Computed values

Calculations on the (10-11) surface plane of rhombohedral KTaO3 (KTO) in R-3, #148 (13.6 Å film) with PBEsol yield a γ_surf of 0.5 J m-2.
Calculations on the (11-20) rhombohedral As3 Cd2 K1 Zn2 surface in R-3m, #166 (8.4 Å film) with PBEsol yield a γ_surf of 0.5 J m-2.
Calculations on the (100) orthorhombic Ca1 Cu1 Lu1 S3 surface in Pnma, #62 with r2SCAN yield a γ_surf of 0.7 J m-2.
Calculations on the (110) surface of Ag2Ga2Te3S in C2 with r2SCAN yield a γ_surf of 0.3 J m-2.
Calculations on the (101) orthorhombic In5 Sb3 Sn1 Te1 surface in C2221, #20 with r2SCAN+rVV10 yield a γ_surf of 0.5 J m-2.
Calculations on the (100) surface plane of triclinic Sr2Nb2O7 (strontium pyroniobate) in P-1, #2 with r2SCAN yield a γ_surf of 0.6 J m-2.
Calculations on the (001) orthorhombic Ba1 C8 surface in Fddd, #70 (outermost layer a half layer of Ba, subsurface 8 C) with r2SCAN yield a γ_surf of 0.5 J m-2.
With r2SCAN+D3(BJ), we obtain for the (100) orthorhombic Br2 Ca1 Cl1 Na1 surface in Cmcm, #63 (4.1 Å film) (remark: doubtful: it includes the strain energy of another functional's geometry) a γ_surf of 0.3 J m-2.